Simulation summary

With r2SCAN, harmonic, we obtain for RbSn3 (No. 194) a r²SCAN maximum phonon frequency ω_max of 163 cm-1, a lowest cell-doubling phonon frequency (r2SCAN, negative if imaginary) of 13 cm-1, an upper-to-lower edge frequency ratio of the lowest phonon band gap (r2SCAN, 1 if no gap) of 1.17, a r2SCAN rms vibrational amplitude of Sn per Cartesian direction at 0 K of 0.0505 angstrom, a tin phonon band centre ωav (r2SCAN) of 77 cm-1 and a r²SCAN average force constant of tin of 53 N/m.
With r2SCAN, harmonic, we obtain for ZnZr6N4 (No. 63) a r²SCAN maximum phonon frequency ω_max of 530 cm-1, a lowest cell-doubling phonon frequency (r2SCAN, negative if imaginary) of 35 cm-1, an upper-to-lower edge frequency ratio of the lowest phonon band gap (r2SCAN, 1 if no gap) of 1.53 and a CV per unit volume at 298 K (r²SCAN, harmonic) of 2.425 MJ/(m³·K).
With r2SCAN, harmonic, we obtain for LiSc4Ge4 (No. 62) a r²SCAN maximum phonon frequency ω_max of 432 cm-1, a lowest cell-doubling phonon frequency (r2SCAN, negative if imaginary) of 41 cm-1, an upper-to-lower edge frequency ratio of the lowest phonon band gap (r2SCAN, 1 if no gap) of 1.17, a r2SCAN rms vibrational amplitude of Ge per Cartesian direction at 0 K of 0.0414 angstrom, a germanium phonon band centre ωav (r2SCAN) of 157 cm-1 and a r²SCAN average force constant of germanium of 121 N/m.